First-principles data

* CaFeO3 (calcium ferrate(IV)) (#2): r2SCAN+U calculated band gap 1.3 eV
* RhTi2 (#139), vanadium-for-Ti substitution, 1/18 substitution: HSEsol density of states within about 0.4 eV of the Fermi level 0.327 states/eV per atom
* Cmce Ba5Sb4(201) on F-43m ErNiSb(110): r2SCAN+rVV10 work of separation 1.51 J/m², shortest distance across 2.52 Å, interface dipole -1.06 eV
* V2Cr2C3 (C2/m): r2SCAN meta-GGA rms displacement along one axis at 0 K (V) 0.036 Å, rms displacement along one axis at 0 K (Cr) 0.038 Å, rms displacement along one axis at 0 K (C) 0.050 Å
* AlAs1−xSbx (x = 0.8125)/GaSb on InAs(001): HSE06 + SOC electron barrier from the first layer into the second -0.299 eV, hole barrier from the first layer into the second -0.563 eV, calculated first layer's gap 1.472 eV, calculated second layer's gap 0.610 eV
* SnGa2Rh (#63): r2SCAN meta-GGA field gradient Vzz (Rh) -3.39 ×10²¹ V/m², field gradient's asymmetry (Rh) 0.83, field gradient Vzz (Ga) -1.79 ×10²¹ V/m², field gradient's asymmetry (Ga) 0.42, quadrupole coupling size (Ga) 7.39 MHz, highest NQR line (Ga) 3.80 MHz
* Fe3Ta (#122): r2SCAN with spin-orbit coupling, self-consistent self-consistent anisotropy constant K in r2SCAN 0.19 MJ/m³, self-consistent anisotropy energy per magnetic atom in r2SCAN 0.021 meV
* Pb4Ir3CoNb4 (#215): SevenNet-0 (machine-learned potential) transverse speed of sound in a polycrystal 1.217 km/s, elastic Debye temperature 150.2 K
* Cs3Ge2Br9 (P3m1): r2SCAN+rVV10 hole mass (in the ab plane) 1.0 m_e, hole mass (along c) 3.4 m_e
* CuRb3O2 (#14), hole-type charge carriers: HSE06 + SOC (remark: The holes are so heavy that they may hop rather than move in bands, which the calculation assumes) Seebeck coefficient at 900 K (doping 1e+18 per cm³) 865 μV/K, Seebeck coefficient at 900 K (doping 1e+19 per cm³) 667 μV/K, Seebeck coefficient at 900 K (doping 1e+20 per cm³) 469 μV/K, Seebeck coefficient at 900 K (doping 1e+21 per cm³) 270 μV/K
* SrCr(AsO4)2 (C2/m): r2SCAN+U elastic constant (C46) -13.6 GPa
* SnPtNi14 (#38): r2SCAN meta-GGA electrons per atom (filled shells, Ni 3d) 8.8, band centre from the Fermi level (filled shells, Ni 3d) -2.20 eV, electrons per atom (filled shells, Pt 5d) 9.0, band centre from the Fermi level (filled shells, Pt 5d) -4.30 eV, electrons per atom (filled shells, Sn 5s) 1.4, band centre from the Fermi level (filled shells, Sn 5s) -9.20 eV
* Dy2O2CN2 (#164): r2SCAN shifted to the HSE06 gap refractive index at long wavelengths 1.95, electronic permittivity 3.81, refractive index at 589 nm 1.99, birefringence at long wavelengths 0.324, birefringence at 589 nm 0.353, Abbe number 38
* TiTaWGa (F-43m): HSE06 hybrid DFT volume 16 Å³/atom
* polar orthorhombic hafnium oxide (#29), Mo-for-Hf substitution: HSE06 hybrid DFT transition level above valence band (+2/+1) 2.11 eV, transition level below conduction band (+2/+1) 3.97 eV, transition level above valence band (+1/0) 2.46 eV, transition level below conduction band (+1/0) 3.63 eV, transition level above valence band (0/-1) 3.81 eV, transition level below conduction band (0/-1) 2.27 eV
* SrSc2F8 (C2/m), Sc vacancy, in the growth that favours it most: r2SCAN with HSE06 band edges (remark: further charges may be stable) formation energy with Fermi level at valence band top (charge +2) 3.31 eV, formation energy with Fermi level at valence band top (charge +1) 4.42 eV, formation energy with Fermi level at valence band top (charge 0) 5.89 eV, formation energy with Fermi level at valence band top (charge -1) 7.40 eV, formation energy with Fermi level at valence band top (charge -2) 8.13 eV, formation energy with Fermi level at valence band top (charge -3) 11.51 eV